Calculated properties

crystal; symmetry; case; method; calculated bandgap [eV]; lab value
InGaZnO4; R3m; -3% biaxial strain in the (0001) plane, other dimensions held; HSE06; 3.19; unstrained InGaZnO4 (R-3m): band gap = 3.5 eV (single crystal)
trigonal As₂Cl₉KRb₂; P321, no. 150; -; HSE06; 3.12; -
orthorhombic BiMgSbSr₂; Cmc2₁, no. 36; -; HSE06; 1.18; -
monoclinic Hf₂Se₁₀Zr₃; C2/m, no. 12; isolated sheet, N = 2 layers; HSE06+D3; 1.13; -